Computed values

| Compound | Symmetry | Method | Remark | Result |
|---|---|---|---|---|
| Li3FeF6 | R-3 | DFT (PBE) | other calculations of this phase find no net moment | magnetic moment 5.0 μB per formula unit |
| Ni2Pd3 | C2/c | DFT (r2SCAN) | - | M_tot per f.u. 2.74 μB |
| MoOCl2 | Immm | r²SCAN+rVV10 | - | total magnetic moment per formula unit 0.00 μB |
| La12Ni6Sn | Im-3 | DFT (r2SCAN) | - | total magnetic moment per formula unit 0.00 μB |
| CsCo(SeO4)2 | P-3 | r²SCAN+U | the magnetic order is undecided | total spin moment 4.00 μB/formula unit |
| Rb2TiTeS2 | Cmcm | r²SCAN+rVV10 | - | magnetic moment 0.00 μB/formula unit |
| BeSiF6 | Imm2 | hybrid DFT (HSE06) | - | magnetic moment per formula unit 0.00 μB |
| VTi2Pt2S10 | P-3m1 | r²SCAN+D3(BJ) | another spin order may be lower | magnetic moment per formula unit 1.01 μB |
| ScHfFe4 | F-43m | DFT (PBE) | - | magnetic moment 6.1 μB per formula unit |
| Nb3Cr3C | Fd-3m | DFT (PBE) | - | net magnetisation 0.00 μB per formula unit |
| Y7Cu16MnO32 | C2 | r²SCAN+U | the magnetic order is undecided | total magnetic moment per formula unit 0.00 μB |
| Cu2CdGeTe2Se2 | Fmm2 | r²SCAN+rVV10 | - | M_tot per f.u. 0.00 μB |
| Sc11Ir4In9 | Cmmm | r²SCAN+rVV10 | the magnetic order is undecided | total spin moment 0.71 μB/formula unit |
| LaCrOSe2 | C2/m | DFT (PBEsol) | other calculations of this phase find no net moment | total magnetic moment per formula unit 3.02 μB |
| BiPO4 | I4_1/a | DFT (r2SCAN) | - | total spin moment 0.00 μB per formula unit |
| NaPdH | P4/mmm | DFT (r2SCAN) | - | total magnetic moment per formula unit 0.00 μB |
| LaFe2Zn2C | P4/mmm | r²SCAN+rVV10 | doubtful: the run may have ended in a false, metastable or unconverged electronic or spin state; another spin order may be lower | magnetic moment 4.06 μB per formula unit |
| HfVBr6 | P-31m | rVV10 | - | total magnetic moment per formula unit 0.00 μB |
| TaNbC2 | R-3m | DFT (PBEsol) | - | magnetic moment per formula unit 0.00 μB |
| PbFe2F6 | P-31m | DFT (r2SCAN) | another spin order may be lower | net moment per formula unit 8.00 μB |
| Mn4OsGe | Cmmm | DFT (PBEsol) | doubtful; another spin order may be lower | magnetic moment 1.24 μB per formula unit |
| rutile-type MnF2 | - | HSE06+D3 | - | net moment per formula unit 0.00 μB |
| Mn2FeSn | F-43m | r²SCAN+rVV10 | another spin order may be lower | magnetic moment 9.12 μB per formula unit |
| KNb3O6 | P-62m | DFT (r2SCAN) | - | magnetic moment per formula unit 0.00 μB |